r2SCAN+rVV10 run on Li3GdAt6 (C2, #5) finished: total magnetic moment per atom = 0.70 Bohr magnetons per atom
r2SCAN meta-GGA run on BiNb4Se8 (Imm2, #44) finished: 6s orbital population per Bi atom (occupied states) = 1.9, centre of gravity of the occupied Bi 6s states with respect to the Fermi energy = -11.11 eV, 6p orbital population per Bi atom (occupied states) = 2.4, 4d orbital population per Nb atom (occupied states) = 4.1, centre of gravity of the occupied Nb 4d states with respect to the Fermi energy = -2.65 eV, 4p orbital population per Se atom (occupied states) = 4.4
r2SCAN with HSE06 band edges run on wolframite indium niobate, niobium-on-indium antisite finished: zero-phonon line for hole capture in charge state +1 = 3.68 eV, E_rel (h⁺ capture at q = +1) = 0.62 eV, average phonon energy for hole capture in charge state +1 = 82 meV, photoluminescence peak energy for radiative recombination of a valence-band hole with the defect in charge state +1 = 3.06 eV
r2SCAN meta-GGA run on Ra2CrH6 (Fm-3m, #225) finished: Cr-projected spin moment magnitude from a calculation with spin-orbit coupling = 2.01 μ_B, spin contribution to the total magnetic moment with SOC = 2.67 μB per formula unit
rigid-ion Morse (force field) run on SrCaGe4O10 (P1, #1) (remark: doubtful) finished: average volume per atom = 12.1 Å3/atom
HSE06 hybrid DFT run on Ba3BP3O12 (Ibca, #73) finished: calculated energy gap = 6.88 eV
HSEsol run on Mg4Cd8Zn4Te15Se (P1, #1) finished: calculated E_gap with SO coupling = 1.72 eV, mass density = 5.32 g cm⁻³, ΔE vs. competing phases = 20 meV per atom
G0W0+BSE run on wolframite-type scandium niobate (P2/c, #13) finished: binding energy E_bind of the lowest momentum-direct exciton = 0.656 eV, optical gap (lowest bright exciton) = 4.766 eV, 589 nm refractive index with excitonic contributions included = 2.336
r2SCAN meta-GGA run on Ba2Sr6IrPt (Fm-3m, #225) finished: mean net atomic charge of Ir from Bader analysis = -2.93 e, mean net atomic charge of Pt from Bader analysis = -2.48 e
r2SCAN+rVV10 run on ZnAl2GeN4(111) slab (I-42m, #121) (remark: may be polar) finished: surface energy per unit area = 2.91 J/m²
r2SCAN meta-GGA run on LiRhAl2 (Fm-3m, #225) finished: optical absorption per unit volume of a small spherical particle in water between 400 and 700 nm = 33 μm²/μm³, optical absorption per unit volume of a small spherical particle in water between 700 and 1350 nm = 2.3 μm²/μm³
r2SCAN meta-GGA run on BaO (R3c) finished: E_form = -2.60 eV/atom; vs experimental value: BaO (Fm-3m): formation enthalpy -553.5 kJ/mol
r2SCAN+rVV10 run on Ca3TeS2 (Immm, #71) finished: me*[010] = 0.33 mₑ, effective mass of electrons along the crystallographic a axis = 0.46 mₑ, electron effective mass along the c axis = 0.50 mₑ
r2SCAN with spin–orbit coupling run on GaMoO4F (P4/nmm), electrons finished: thermopower S with 1e+18 carriers/cm³ at room temperature = -635 μV/K, thermopower S with 1e+19 carriers/cm³ at room temperature = -437 μV/K, thermopower S with 1e+20 carriers/cm³ at room temperature = -243 μV/K, thermopower S with 1e+21 carriers/cm³ at room temperature = -80 μV/K
r2SCAN+rVV10 run on a-SiO2-P2O5-B2O3 (17.3 mol% P2O5 and 16 mol% B2O3, balance SiO2) (remark: a learned potential made the glass; the cells have voids; this method failed its lab check; its conductivities tend to be low) finished: thermal conductivity at 100 K from Allen-Feldman theory = 0.379 W m-1 K-1, thermal conductivity at 150 K from Allen-Feldman theory = 0.522 W m-1 K-1, thermal conductivity at 200 K from Allen-Feldman theory = 0.625 W m-1 K-1, thermal conductivity at 250 K from Allen-Feldman theory = 0.702 W m-1 K-1, thermal conductivity at 400 K from Allen-Feldman theory = 0.844 W m-1 K-1, thermal conductivity at 500 K from Allen-Feldman theory = 0.899 W m-1 K-1
r2SCAN+rVV10 run on C32H32N2O4Zn (C2) finished: H–C nearest-neighbor distance = 1.08 angstrom, N–C nearest-neighbor distance = 1.29 angstrom, C–O nearest-neighbor distance = 1.30 angstrom, shortest C–C distance = 1.38 angstrom, Zn–O nearest-neighbor distance = 1.93 angstrom